Bi$_{4}$TeY$_{5}$ in I4/m, No. 87 by r2SCAN+rVV10 -> absorption of a small sphere in water (400 to 700 nm) 11 μm²/μm³, absorption of a small sphere in water (700 to 1350 nm) 3.9 μm²/μm³
B$_{2}$CoV in Pnma, No. 62 by r²SCAN -> absorption of a small sphere in water (400 to 700 nm) 14 μm²/μm³, absorption of a small sphere in water (700 to 1350 nm) 4.5 μm²/μm³
Fe3Co in Cmmm by r²SCAN -> absorption of a small sphere in water (400 to 700 nm) 14 μm²/μm³, absorption of a small sphere in water (700 to 1350 nm) 5.9 μm²/μm³
As$_{4}$Rh$_{4}$Y$_{3}$ in Immm, No. 71 by r²SCAN -> absorption of a small sphere in water (400 to 700 nm) 13 μm²/μm³, absorption of a small sphere in water (700 to 1350 nm) 5.8 μm²/μm³
Cu$_{2}$HgSe$_{2}$SnTe$_{2}$ in Fmm2, No. 42 by r2SCAN+rVV10 -> absorption of a small sphere in water (400 to 700 nm) 10 μm²/μm³, absorption of a small sphere in water (700 to 1350 nm) 4.8 μm²/μm³
In$_{3}$ScZr$_{12}$ in P4/mmm, No. 123 by r²SCAN -> absorption of a small sphere in water (400 to 700 nm) 15 μm²/μm³, absorption of a small sphere in water (700 to 1350 nm) 4.3 μm²/μm³
Co$_{4}$FeSc in F$\bar{4}$3m, No. 216 by r²SCAN -> absorption of a small sphere in water (400 to 700 nm) 13 μm²/μm³, absorption of a small sphere in water (700 to 1350 nm) 3.5 μm²/μm³
In9Ga2Bi in P4/mmm by r²SCAN -> absorption of a small sphere in water (400 to 700 nm) 4.6 μm²/μm³, absorption of a small sphere in water (700 to 1350 nm) 1.2 μm²/μm³
Ga$_{3}$Ni$_{5}$Sn$_{2}$ in Cmcm, No. 63 by r²SCAN -> absorption of a small sphere in water (400 to 700 nm) 18 μm²/μm³, absorption of a small sphere in water (700 to 1350 nm) 7.3 μm²/μm³
GaIn$_{3}$Pt$_{4}$Sr$_{2}$ in P$\bar{4}$m2, No. 115 by r²SCAN -> absorption of a small sphere in water (400 to 700 nm) 27 μm²/μm³, absorption of a small sphere in water (700 to 1350 nm) 5.1 μm²/μm³
Pd$_{8}$Ta in I4/mmm, No. 139 by r²SCAN -> absorption of a small sphere in water (400 to 700 nm) 11 μm²/μm³, absorption of a small sphere in water (700 to 1350 nm) 4.4 μm²/μm³
AgMgZn$_{2}$ in I$\bar{4}$m2, No. 119 by r²SCAN -> absorption of a small sphere in water (400 to 700 nm) 9.2 μm²/μm³, absorption of a small sphere in water (700 to 1350 nm) 2.3 μm²/μm³
NiRuScSn in F$\bar{4}$3m, No. 216 by r²SCAN -> absorption of a small sphere in water (400 to 700 nm) 14 μm²/μm³, absorption of a small sphere in water (700 to 1350 nm) 6.1 μm²/μm³
Ca$_{3}$Ga$_{4}$Pd$_{7}$ in C2/m, No. 12 by r²SCAN -> absorption of a small sphere in water (400 to 700 nm) 22 μm²/μm³, absorption of a small sphere in water (700 to 1350 nm) 5.0 μm²/μm³
InMg$_{2}$Sc in Cmcm, No. 63 by r²SCAN -> absorption of a small sphere in water (400 to 700 nm) 17 μm²/μm³, absorption of a small sphere in water (700 to 1350 nm) 4.4 μm²/μm³
Au$_{2}$Ga$_{3}$Sc$_{3}$ in Cmcm, No. 63 by r²SCAN -> absorption of a small sphere in water (400 to 700 nm) 18 μm²/μm³, absorption of a small sphere in water (700 to 1350 nm) 6.0 μm²/μm³
InSn$_{4}$Te$_{5}$ in R$\bar{3}$m, No. 166 by r2SCAN+rVV10 -> absorption of a small sphere in water (400 to 700 nm) 8.9 μm²/μm³, absorption of a small sphere in water (700 to 1350 nm) 2.0 μm²/μm³
ordered Zr$_{0.5}$Ti$_{0.5}$Ga$_{3}$ in P4/mmm, No. 123 by r²SCAN -> absorption of a small sphere in water (400 to 700 nm) 14 μm²/μm³, absorption of a small sphere in water (700 to 1350 nm) 4.7 μm²/μm³
CaMg3In4 in P4/mmm by r²SCAN -> absorption of a small sphere in water (400 to 700 nm) 13 μm²/μm³, absorption of a small sphere in water (700 to 1350 nm) 1.5 μm²/μm³
In$_{3}$La$_{4}$Mg in I4/mmm, No. 139 by r²SCAN -> absorption of a small sphere in water (400 to 700 nm) 17 μm²/μm³, absorption of a small sphere in water (700 to 1350 nm) 4.6 μm²/μm³
InRhZr$_{6}$ in R$\bar{3}$, No. 148 by r²SCAN -> absorption of a small sphere in water (400 to 700 nm) 15 μm²/μm³, absorption of a small sphere in water (700 to 1350 nm) 4.0 μm²/μm³
Ag$_{2}$Au$_{8}$Sb in P4/mmm, No. 123 by r²SCAN -> absorption of a small sphere in water (400 to 700 nm) 26 μm²/μm³, absorption of a small sphere in water (700 to 1350 nm) 2.1 μm²/μm³
Y2ZnGa in P4/mmm by r²SCAN -> absorption of a small sphere in water (400 to 700 nm) 14 μm²/μm³, absorption of a small sphere in water (700 to 1350 nm) 3.5 μm²/μm³
Ba$_{3}$RhZn in Pmmn, No. 59 by r2SCAN+rVV10 -> absorption of a small sphere in water (400 to 700 nm) 25 μm²/μm³, absorption of a small sphere in water (700 to 1350 nm) 7.2 μm²/μm³
FeIrVZn in F$\bar{4}$3m, No. 216 by r²SCAN -> absorption of a small sphere in water (400 to 700 nm) 11 μm²/μm³, absorption of a small sphere in water (700 to 1350 nm) 3.9 μm²/μm³
Ca$_{6}$NZn$_{16}$ in Im$\bar{3}$m, No. 229 by r²SCAN -> absorption of a small sphere in water (400 to 700 nm) 14 μm²/μm³, absorption of a small sphere in water (700 to 1350 nm) 3.5 μm²/μm³
Mg4Ag5 in P63/mcm by r²SCAN -> absorption of a small sphere in water (400 to 700 nm) 15 μm²/μm³, absorption of a small sphere in water (700 to 1350 nm) 2.4 μm²/μm³
Hf$_{4}$MoZn$_{3}$ in P4/mmm, No. 123 by r²SCAN -> absorption of a small sphere in water (400 to 700 nm) 12 μm²/μm³, absorption of a small sphere in water (700 to 1350 nm) 5.4 μm²/μm³
Ba$_{4}$Bi$_{3}$LaO$_{12}$ in Im$\bar{3}$m, No. 229 by r²SCAN -> absorption of a small sphere in water (400 to 700 nm) 10 μm²/μm³, absorption of a small sphere in water (700 to 1350 nm) 3.7 μm²/μm³
AuCuPdTi in I$\bar{4}$m2, No. 119 by r²SCAN -> absorption of a small sphere in water (400 to 700 nm) 10 μm²/μm³, absorption of a small sphere in water (700 to 1350 nm) 4.2 μm²/μm³
Ba$_{3}$Ga$_{5}$ in P6$_{3}$/mmc, No. 194 by r²SCAN -> absorption of a small sphere in water (400 to 700 nm) 13 μm²/μm³, absorption of a small sphere in water (700 to 1350 nm) 5.2 μm²/μm³
Li$_{2}$Sn$_{2}$Zn in I4$_{1}$/amd, No. 141 by r²SCAN -> absorption of a small sphere in water (400 to 700 nm) 7.9 μm²/μm³, absorption of a small sphere in water (700 to 1350 nm) 3.1 μm²/μm³